Computed values

Q: What does HSE06+SOC give for silver thioarsenate (Ag$_{3}$AsS$_{4}$) in Pmn2$_{1}$?
A: The intrinsic a-axis conductivity per unit relaxation time (σ$_{a}$/τ) at T = 900 K is 0.00047 ×10¹⁸ per Ω m s, the undoped electrical conductivity over relaxation time along the b axis at 900 K is 0.00039 ×10¹⁸ per Ω m s and the c-axis electrical conductivity per relaxation time σ/τ of the undoped material at 900 K is 0.00032 ×10¹⁸ per Ω m s.

Task: estimate the r2SCAN+SOC result for SrCuSbTe$_{3}$ in P2$_{1}$/m (remark: The undoped crystal's own electrons and holes change the coefficient by 10 μV/K or more up to 10¹⁹ per cm³ at 600 K and up to 10²⁰ at 900 K, and the second set's often at heavier doping and lower temperature too. Those values, of which some even have their sign reversed, hang on the gap, and on giving electrons and holes the same relaxation time. r2SCAN usually makes a gap too narrow. HSE06 gives these bands a gap of 0.89 eV).
Answer: σ/τ (undoped, best-conducting axis, 300 K) 0.0018 ×10¹⁸ per Ω m s, σ/τ (undoped, best-conducting axis, 600 K) 0.29 ×10¹⁸ per Ω m s, σ/τ (undoped, best-conducting axis, 900 K) 1.8 ×10¹⁸ per Ω m s, intrinsic conductivity per relaxation time σ/τ at 300 K along the second most conductive axis 0.00039 ×10¹⁸ per Ω m s, intrinsic conductivity per relaxation time σ/τ at 600 K along the second most conductive axis 0.059 ×10¹⁸ per Ω m s and intrinsic conductivity per relaxation time σ/τ at 900 K along the second most conductive axis 0.34 ×10¹⁸ per Ω m s